r2SCAN meta-GGA predicts that magnesium hydroxyfluoride in Pnma has a unit cell volume of 143.7 Å³, a number of formula units Z of 4 and a volume per atom of 8.980 Å³.
r2SCAN+SOC gives palladium silicide in P4/nmm a conventional cell volume (6 atoms) of 87.55 Å³.
DFT (PBE) gives ZrNi3 in P63/mmc a cell volume of 210.9 Å³ and a number of formula units Z of 4.
WC predicts that SnZnP$_{14}$ in Pnma has a unit cell volume (64 atoms) of 1246 Å³ and a volume per atom of 19.46 Å³.